DFT results

W2P3 (space group P-6m2, #187) was studied in DFT-HSE06, where its bulk modulus equals 205 GPa.
Within PET-OMat-S (machine-learned potential), ordered GeS0.25Se0.75 (space group R-3m, #166) is found to have a lowest optical phonon at the zone centre (negative if imaginary) of -112.5 cm⁻¹.